* AgAu11Cu10Ni2 (P4/mmm): r2SCAN meta-GGA magnetic moment 0.00 μB/formula unit
* ZrIrCo4 (F-43m): BLYP (remark: another spin order may be lower) magnetic moment per formula unit 5.97 μB